DFT results

compound, symmetry, theory, result
BaBiIO2, I4mm, AM05, conventional cell volume (10 atoms) 245.6 Å³; volume per atom 24.56 Å³
sodium lead arsenide (NaPbAs), P63mc, DFT-r2SCAN, conventional cell volume 182.7 Å³; number of atoms in the cell 6
strontium yttrium platinum phosphide (SrYPt2P2), P-3m1, DFT-PBEsol, cell volume V 119.9 Å³; number of formula units Z 1
AuBe5-type ZrNi5, F-43m, vdW-DF2, conventional cell volume 324.0 Å³; number of formula units Z 4
yttrium indium gallium oxide (YIn2GaO6), P-6m2, rVV10, volume of the unit cell (10 atoms) 137.3 Å³; volume per atom 13.73 Å³
Cd3Al2S5Se, R3, DFT-r2SCAN, cell volume (hexagonal axes) 820.2 Å³; number of formula units Z 3
Nb2Pb, I4/mmm, r2SCAN+SOC, unit cell volume 118.9 Å³; number of atoms in the cell 6
Cl6F8NbO2Te2V, Cm, r2SCAN+rVV10, cell volume V 727.6 Å³; number of atoms in the cell 40; volume per atom 18.19 Å³
copper(I) oxide, Pn-3m, WC, volume of the unit cell 76.00 Å³; number of formula units Z 2
Hg5SeTe4, Imm2, DFT-PBEsol, unit cell volume 668.3 Å³; number of formula units Z 2
MgZn3O4, Pm-3m, SCAN, unit cell volume (8 atoms) 76.68 Å³
Sn2GePb5, Pm, DFT-r2SCAN, unit cell volume (8 atoms) 302.3 Å³; volume per atom 37.78 Å³
TiNb4In intermetallic, C2/m, DFT-r2SCAN, unit cell volume 220.4 Å³; number of formula units Z 2
TaMo4 intermetallic, R-3m, DFT-r2SCAN, cell volume V (hexagonal axes) 240.5 Å³; number of formula units Z 3; volume per atom 16.03 Å³
rubidium aluminum fluoride (Rb3AlF6), I4/mmm, vdW-DF-cx, volume of the conventional unit cell (Z = 2) 360.7 Å³; volume per atom 18.03 Å³
Pd6ZnSb, P4/mmm, DFT-r2SCAN, volume of the conventional unit cell (Z = 1) 123.0 Å³
PdNi6, R-3, MACE-MPA-0 (machine-learned potential), unit cell volume (hexagonal axes) 244.0 Å³; number of atoms in the cell 21; volume per atom 11.62 Å³
vanadium cobalt germanide (VCoGe2), P4/nmm, DFT-HSE06, unit-cell volume 106.1 Å³; number of atoms in the cell 8
Hg4MgSSe3Te, C2221, DFT-r2SCAN, unit cell volume 1169 Å³; number of formula units Z 4; volume per atom 29.22 Å³
TaRhNi2 intermetallic, I4/mmm, DFT-PBEsol, conventional cell volume 102.0 Å³; number of atoms in the cell 8
platinum indium fluoride (PtInF6), P-1, DFT-r2SCAN, cell volume V (Z = 1) 110.9 Å³
BaClO2Sb, Cmcm, DFT-r2SCAN, cell volume 421.4 Å³; number of atoms in the cell 20; volume per atom 21.07 Å³
LaSSeY, R3m, DFT-r2SCAN, "conventional cell volume (hexagonal axes, Z = 3) 296.4 Å³"
copper tin oxide (CuSnO2), P4mm, DFT (LDA), unit cell volume (Z = 1) 58.23 Å³; volume per atom 14.56 Å³
strontium titanium oxide (SrTi3O7), P21/m, DFT-HSE06, volume of the conventional unit cell (22 atoms) 266.9 Å³
iridium cobalt germanide (Ir2CoGe4), C2/m, DFT-r2SCAN, unit cell volume 228.2 Å³; number of atoms in the cell 14
YCu5Sn, Pnma, DFT-r2SCAN, unit cell volume (28 atoms) 425.3 Å³
CaO4Sr, C2, r2SCANh, volume of the conventional unit cell 165.4 Å³; number of formula units Z 2
L10 PdZn, -, MACE-MPA-0 (machine-learned potential), conventional cell volume (2 atoms) 28.93 Å³; volume per atom 14.46 Å³
TaCo3Al2 intermetallic, P4/mmm, MACE-MPA-0 (machine-learned potential), unit-cell volume (Z = 1) 75.18 Å³
CaMgAu5 intermetallic, I-4m2, DFT-r2SCAN, volume of the unit cell 271.7 Å³; number of atoms in the cell 14
CsLaNb2O7, P4/mmm, MACE-MPA-0 (machine-learned potential), cell volume V (11 atoms) 178.8 Å³